RhPt4Zn5 (#123)
functional: r²SCAN
formation energy: -0.6 eV per atom